Simulation summary

compound  space group  functional  remark  result
amorphous tantalum niobium lanthanum oxide (Ta0.5Nb0.35La0.15O2.35)  -  r2SCAN+rVV10  a learned potential made the glass; this method failed its lab check; its conductivities tend to be low  k_AF (T = 300 K) 0.656 W/(m K); thermal diffusivity α at 300 K 0.303 mm²/s
Pm-3m NdZn(100) on Pnma Sb2S3(100)  -  r2SCAN+rVV10  -  shortest interatomic distance across the interface 2.32 angstrom; interface dipole potential -0.384 eV
PtCr2Te6  P-31m  r2SCAN+rVV10  -  density of states at the Fermi energy 0.44 per eV per atom
Mn2Ni  Immm  r2SCAN, from the Fermi surface  -  directionally averaged Drude plasma energy 4.78 eV
MnSb(10-11)/InSe(0001) (P63/mmc) junction  -  r2SCAN+rVV10  -  shortest interatomic distance across the interface 2.54 angstrom; interface dipole potential -1.66 eV
C3H14AgClN6OS3  P-1  r2SCAN+rVV10  -  stiffness matrix element C11 32.4 GPa; stiffness matrix element C12 18.6 GPa; stiffness matrix element C13 10.7 GPa; stiffness matrix element C22 29.4 GPa; stiffness matrix element C23 13.2 GPa; stiffness matrix element C33 27.1 GPa
TaV3Se8  R-3m  r2SCAN+rVV10  -  stiffness matrix element C11 93.9 GPa; stiffness matrix element C12 37.3 GPa; stiffness matrix element C13 11.7 GPa; stiffness matrix element C33 44.5 GPa; stiffness matrix element C44 8.4 GPa; stiffness matrix element C14 0.8 GPa
ErNi2B2C  I4/mmm  r2SCAN meta-GGA  -  B NQCC (absolute value) 1.27 MHz; position of the highest-frequency peak in the boron NQR spectrum 0.637 MHz; main component V_zz of the EFG tensor at C -1.73 ×10²¹ V/m²; asymmetry parameter of the electric field gradient at C 0.00
CoB  Cmcm  r2SCAN meta-GGA  -  formation enthalpy -0.28 eV/atom
Ta2CuAs4  P-4m2  GGA-PBEsol  -  softest optical mode frequency at q = 0 (negative if unstable) 58.56 1/cm
amorphous Se-As-Sn (16 at.% As and 13 at.% Sn, balance Se)  -  r2SCAN+rVV10  a learned potential made the glass  constant-volume specific heat (harmonic approximation, 100 K) 0.215 J g⁻¹ K⁻¹; constant-volume specific heat (harmonic approximation, 150 K) 0.252 J g⁻¹ K⁻¹; constant-volume specific heat (harmonic approximation, 200 K) 0.270 J g⁻¹ K⁻¹; constant-volume specific heat (harmonic approximation, 250 K) 0.280 J g⁻¹ K⁻¹; constant-volume specific heat (harmonic approximation, 300 K) 0.285 J g⁻¹ K⁻¹; constant-volume specific heat (harmonic approximation, 400 K) 0.291 J g⁻¹ K⁻¹
Cr12P7  P-6  r2SCAN meta-GGA  -  stiffness matrix element C11 209 GPa; stiffness matrix element C12 18.8 GPa; stiffness matrix element C13 55.9 GPa; stiffness matrix element C33 234 GPa; stiffness matrix element C44 105 GPa